We ran r2SCAN on CoIn2Sc (space group Cmcm) and found that its shortest Co–In distance is 2.66 angstrom and its shortest Sc–Co distance is 2.69 angstrom.

We ran r2SCAN+rVV10 on BrClFr2 (space group R-3m) and found that its electron effective mass is 0.35 m_0.

We ran PBEsol on Cs2Ta2TeSSe4 (space group P1) (remark: without LO-TO splitting) and found that its ω_max(Γ) is 361 cm-1.

When NiSi2TiV2 (space group R-3m) (-3% biaxial strain in the (0001) plane) is calculated with PBEsol, the strain energy per atom is 13.07 meV per atom and the ⟨σ∥⟩ (tension positive) is -3.916 GPa.

When Tl2Cu(SeO4)2·6H2O (space group P21/c) is calculated with r2SCAN, the slope of Eg versus pressure is -86.7 meV/GPa, the theoretical band-gap deformation potential dE_g/d ln V is 2.19 eV, the theoretical logarithmic volume derivative of the minimum direct bandgap is 1.90 eV and the bulk modulus of elasticity is 25.2 GPa.

We ran r2SCAN on TbRuB2 (space group Pnma) and found that its avg. Bader vol. (Tb) is 14.7 Å3, its avg. Bader vol. (Ru) is 16.8 Å3 and its avg. Bader vol. (B) is 9.2 Å3.

We ran HSE06 with spin–orbit coupling on hole carriers in As2CaGa2 (space group R-3m) and found that its thermoelectric power (TEP) at 900 K with doping of 1e+18 per cubic centimetre is 78 μV K⁻¹, its thermoelectric power (TEP) at 900 K with doping of 1e+19 per cubic centimetre is 209 μV K⁻¹ and its thermoelectric power (TEP) at 900 K with doping of 1e+20 per cubic centimetre is 95 μV K⁻¹.

We ran r2SCAN+rVV10 on the ThOS (001) [P4/nmm]/Si (100) [Fd-3m] interface and found that its shortest interatomic distance across the interface is 2.25 angstrom and its interface dipole Δ is -0.364 eV.

We ran r2SCAN+rVV10 on InSbTe2 (space group P21/m) and found that its spectral width of the indefinite-permittivity range is 0.86 eV and its absorptive part ε2 of the interband dielectric function averaged from 800 to 2500 nm is 71.

We ran r2SCAN on AlAuPt2 (space group P4/mmm) and found that its spectral width of the indefinite-permittivity range is 0.00 eV and its absorptive part ε2 of the interband dielectric function averaged from 800 to 2500 nm is 31.

We ran PET-MAD-S 1.6 (machine-learned potential) on Hf3S8Sr2 (space group C2/m) (remark: without LO-TO splitting) and found that its ω_max(Γ) is 358 cm-1.

We ran PET-MAD-S 1.6+D3(BJ) (machine-learned potential) on Cl3H4NPb (space group R3) and found that its volume is 19.3 Å^3/atom.

We ran HSE06 on Ir2La2P3Pt2 (space group I-4m2) and found that its theoretical energy gap is 0.00 eV.

When the 121Sb Mössbauer parameters of CrPt5Sb (space group P4/mmm) is calculated with r2SCAN, the Sb isomer shift δ (vs. InSb) is 2.46 mm/s, the signed quadrupole coupling constant (QCC) of Sb is 1.61 mm/s, the electric field gradient Vzz at Sb is -3.67 ×10²¹ V/m² and the antimony electric field gradient (EFG) asymmetry parameter is 0.00.

We ran r2SCAN on Ba3Rh2Sn3 (space group Cmcm) and found that its DOS at EF with SOC is 0.68 per eV per atom.

When a neutral vacant F site (VF) (4-fold site) in cotunnite-type calcium difluoride (24-atom cell) is calculated with AK13, the total spin magnetic moment of the cell is 0.999 μB and the largest atomic spin magnetic moment is 0.054 μB.

When AlBaPdPt (space group R3m) is calculated with r2SCAN, the spectral width of the indefinite-permittivity range is 0.00 eV and the absorptive part ε2 of the interband dielectric function averaged from 800 to 2500 nm is 32.

We ran r2SCAN on Hf15MnO32 (space group P1) and found that its E_f is -3.65 eV/atom.

We ran r2SCAN with HSE06 band edges on C incorporated on the N sublattice (CN) in Mg4N12P6S (space group I-43m) (in the growth that favours it most) and found that its defect formation energy E^f for a mid-gap Fermi level is 1.90 eV.

When AuIn4Ni(1 0 1) surface (space group P4/mmm) (3.7 Å film) is calculated with HSE06 (remark: doubtful: it includes the strain energy of another functional's geometry), the γ_surf is 0.72 J/m2.

Experimentally, unstrained Mg2SiO4 (forsterite, olivine, Pnma) has a band gap of 8.8 eV (approximate). When Mg2SiO4 (space group P-3m1) (+1.2% uniaxial strain along [11-20]) is calculated with optB88-vdW, the theoretical smallest direct gap is 4.844 eV.

We ran r2SCAN on Ca2Ga2Sn (space group Cmmm) and found that its resistivity × MFP, worst axis is 25.5 ×10⁻¹⁶ Ω m².

We ran PBEsol on InSb3Ti2 (space group P-4m2) and found that its lowest zone-center optical phonon frequency (negative if imaginary) is 66.30 cm-1, its ρph(300 K) in the ab plane is 31.79 uOhm cm, its phonon-induced electrical resistivity in the c direction at 300 K is 141.1 uOhm cm, its electron-phonon mass enhancement parameter λ is 0.394 and its electronic mean free path ℓ at 300 K is 5.368 nm.

We ran rVV10 on AgBr12Sb2 (space group P-1) (remark: without LO-TO splitting) and found that its ω_max(Γ) is 198 cm-1.